Computed values

* AgClF₂ (P1̄): r2SCAN+rVV10 average Bader volume of Ag 16.8 Å3, average Bader volume of Cl 27.3 Å3, average Bader volume of F 13.9 Å3
* CdHf₂TeO₈ (Cmmm): r²SCAN average Bader volume of Cd 13.7 Å3, average Bader volume of Hf 10.3 Å3, average Bader volume of Te 8.3 Å3, average Bader volume of O 13.4 Å3
* Y₂Pt₄AlSi₃ (P4̄m2): r²SCAN average Bader volume of Y 14.9 Å3, average Bader volume of Pt 25.3 Å3, average Bader volume of Al 6.0 Å3, average Bader volume of Si 12.3 Å3
* C10H16N10OS2 (P-1): r2SCAN+rVV10 average Bader volume of C 8.8 Å3, average Bader volume of H 4.1 Å3, average Bader volume of O 19.4 Å3, average Bader volume of N 14.6 Å3, average Bader volume of S 30.4 Å3
* NaBNH₅ (Pbca): r2SCAN+rVV10 average Bader volume of Na 9.2 Å3, average Bader volume of B 3.0 Å3, average Bader volume of N 17.5 Å3, average Bader volume of H 8.2 Å3
* Sb₂TeCl (R3̄m): r2SCAN+rVV10 average Bader volume of Sb 29.9 Å3, average Bader volume of Te 39.6 Å3, average Bader volume of Cl 29.7 Å3
* Ni₅Pt₆ (P2/m): r²SCAN average Bader volume of Ni 9.9 Å3, average Bader volume of Pt 17.4 Å3
* Rb₆I₃BrCl₂ (C2/m): r2SCAN+rVV10 average Bader volume of Rb 29.9 Å3, average Bader volume of I 61.9 Å3, average Bader volume of Br 49.0 Å3, average Bader volume of Cl 42.1 Å3
* Hf₉Re₄Si (P6₃/mmc): r²SCAN average Bader volume of Hf 17.3 Å3, average Bader volume of Re 23.1 Å3, average Bader volume of Si 25.0 Å3
* MgZrPd₄Zn₂ (P4/mmm): r²SCAN average Bader volume of Mg 5.4 Å3, average Bader volume of Zr 12.7 Å3, average Bader volume of Pd 20.0 Å3, average Bader volume of Zn 13.0 Å3
* La₂Pd₃ZnAl₄ (P4̄m2): r²SCAN average Bader volume of La 22.3 Å3, average Bader volume of Pd 29.5 Å3, average Bader volume of Zn 20.8 Å3, average Bader volume of Al 11.1 Å3
* Ba₄PoO₆ (R3̄c): r²SCAN average Bader volume of Ba 24.8 Å3, average Bader volume of Po 15.3 Å3, average Bader volume of O 16.3 Å3